First-principles data

According to r²SCAN, Zr2CrIn in P4/mmm has a magnetic moment of 0.73 μB/formula unit.
At the vdW-DF3-opt2 level, Th2CTe in R-3m shows a net magnetic moment of 0.00 μB/formula unit.
At the HISS level, GdFeC2 in Amm2 (remark: other calculations of this phase find no net moment) shows a total spin moment of 9.06 μB per formula unit.
At the r²SCAN+rVV10 level, Ba3ZrO5 in I4/mcm shows a magnetic moment of 0.00 μB/formula unit.
According to r²SCAN, MnPb2 in I4/mcm has a total magnetic moment of 0.00 μB per formula unit.
At the r²SCAN+U level, CuNi(BO3)F in Pna21 (remark: the magnetic order is undecided) shows a total magnetic moment of 1.00 μB/formula unit.
According to GGA-PBEsol, Mn8C3N in C2/m (remark: another spin order may be lower) has a magnetic moment per formula unit of 12.60 μB.
According to rev-vdW-DF2, Hf2B2H in P-6m2 has a magnetic moment per formula unit of 0.00 μB.